Simulation summary

[r2SCAN meta-GGA] Ag₂ZnSiO₄ (Pc, No. 7): formation enthalpy = -1.60 eV per atom
[r2SCAN+U] Na₂Mn(SO₄)₂ (C2/c, No. 15): ratio of bulk modulus to shear modulus = 1.69, compressional wave velocity = 5.16 km s⁻¹, shear wave velocity = 2.97 km s⁻¹, mean sound velocity v_m = 3.29 km s⁻¹, Debye characteristic temperature = 426 K, minimum phonon thermal conductivity = 1.2 W m-1 K-1